First-principles data

1. ordered Cd0.5Zn0.5Se in Pmn21, Se(Cd): r2SCAN+rVV10 with HSE06 band edges (remark: further charges may be stable) emission width at 300 K (hole capture at charge -2) 0.38 eV
2. ordered Sr0.5Ca3.5Mn3TiO10 in P1: r2SCAN+U formation energy -2.8 eV per atom
3. AgCd2AlO4(101) surface in I-42m, terminated by half a layer of Ag over O: r2SCAN meta-GGA outer atoms move out from slab middle (Ag) -0.63 Å
4. Sc6PdBi2 in P-62m: r2SCAN meta-GGA quadrupole coupling size (Bi) 20.6 MHz, highest NQR line (Bi) 3.43 MHz
5. Li3CuCl4 in I-42m: PET-OMat-S (machine-learned potential) shear modulus (Hill average) 9.46 GPa, Young's modulus (Hill average) 25.60 GPa, elastic constant C11 36.15 GPa, elastic constant C12 25.51 GPa, elastic constant C13 25.51 GPa, elastic constant C33 36.55 GPa
6. Y4SiPTe2 in Imma: r2SCAN meta-GGA formation energy -1.5 eV per atom
7. TiNi14Si in P4/mmm: r2SCAN meta-GGA volume 11 Å³ per atom
8. Ti4PdZn3 in Pmma: r2SCAN meta-GGA states at the Fermi level 0.65 per eV per atom
9. wurtzite AlSb: HSE06 hybrid DFT calculated band gap 1.6 eV; vs measured: AlSb (sphalerite, F-43m): band gap = 1.6 eV (298 K)
10. VFe3B4 in P21/m: r2SCAN meta-GGA bulk modulus 243 GPa
11. Sc2NiAs2 in P63/mmc: r2SCAN meta-GGA wavelength (dip in reflectance) 650 nm, reflectance (dip in reflectance) 40 %
12. Cs3As2Cl9 in P-3m1: r2SCAN + SOC r2SCAN gap with the coupling 2.65 eV